| crystal | symmetry | system | theory | mean outward shift of the defect site's first shell of neighbours [Å] | largest shift of a host atom [Å] |
|---|---|---|---|---|---|
| 2H-WSe2 | P63/mmc | neutral W vacancy, 24-atom cell | PBE+D3(BJ) | -0.037 | 0.053 |
| CoP3 skutterudite | - | neutral V_Co, periodic cell with 32 atoms | PBEsol | -0.032 | 0.068 |
| Zn7S2Se2Te3 | P1 | neutral Zn vacancy (site 7 of 7), 28-atom cell | PBEsol | -0.241 | 0.351 |
| LaRh3B2 | P6/mmm | neutral La vacancy, 36-atom cell | r2SCAN | -0.038 | 0.512 |
| WMoO6 | P4mm | neutral O vacancy (next to 1 W), 32-atom cell | PBE | 0.471 | 0.471 |
| Si6C5Ge | Pmm2 | neutral C-on-Si antisite (site 2 of 4), 48-atom cell | r2SCAN | -0.236 | 0.405 |
| monoclinic Ni1 Sb1 Te4 | P2/m, #10 | neutral Sb_Ni, periodic cell with 24 atoms | PBE | 0.355 | 0.369 |
| Ta5Si3 | Fmmm | neutral Ta vacancy (4-fold site), 32-atom cell | r2SCAN | -0.195 | 0.197 |